With r2SCAN, we obtain for Mg2Pd4BiSb (R-3m) an energy above hull of 53 meV/atom, a cohesive energy of 3.60 eV/atom, a states at Fermi level of 0.32 per eV per atom, an unenhanced Sommerfeld coefficient of 5.92 mJ/(mol K²), a density of 9.42 g/cm³ and a formation energy with spin-orbit coupling of -0.492 eV/atom.

Calculations on Ag8Au2Sn (C2/m) with r2SCAN yield an energy above hull of 28 meV/atom, a cohesive energy of 3.03 eV/atom, a states at Fermi level of 0.27 per eV per atom, an unenhanced Sommerfeld coefficient of 7.0 mJ/(mol K²), a density of 11.62 g/cm³ and a formation energy with spin-orbit coupling of -0.018 eV/atom.

With r2SCAN, we obtain for Pd2ZnAl2 (P-3m1) an energy above hull of 78 meV/atom, a cohesive energy of 4.04 eV/atom, a states at Fermi level of 0.32 per eV per atom, an unenhanced Sommerfeld coefficient of 3.75 mJ/(mol K²) and a density of 6.95 g/cm³.

With r2SCAN, we obtain for Sr3Ag8In3 (Immm) an energy above hull of 59 meV/atom, a cohesive energy of 2.80 eV/atom, a states at Fermi level of 0.48 per eV per atom, an unenhanced Sommerfeld coefficient of 15.8 mJ/(mol K²) and a density of 7.27 g/cm³.

With r2SCAN, we obtain for Cu3Ag2Zn4 (C2/m) an energy above hull of 69 meV/atom, a cohesive energy of 2.61 eV/atom, a states at Fermi level of 0.26 per eV per atom, an unenhanced Sommerfeld coefficient of 5.49 mJ/(mol K²) and a density of 8.97 g/cm³.

Calculations on ZrVSi (I4/mmm) with r2SCAN yield an energy above hull of 13 meV/atom, a cohesive energy of 5.81 eV/atom, a states at Fermi level of 0.42 per eV per atom, an unenhanced Sommerfeld coefficient of 3.00 mJ/(mol K²) and a density of 5.73 g/cm³.

With r2SCAN, we obtain for Np2MnIr3 (R-3m) an energy above hull of 0.0 meV/atom, a cohesive energy of 6.28 eV/atom, a states at Fermi level of 0.95 per eV per atom, an unenhanced Sommerfeld coefficient of 13.38 mJ/(mol K²), a density of 17.03 g/cm³ and a formation energy with spin-orbit coupling of -0.727 eV/atom.

With r2SCAN, we obtain for ScCoB2 (Pnma) an energy above hull of 28 meV/atom, a cohesive energy of 5.95 eV/atom, a states at Fermi level of 0.21 per eV per atom, an unenhanced Sommerfeld coefficient of 2.04 mJ/(mol K²) and a density of 5.20 g/cm³.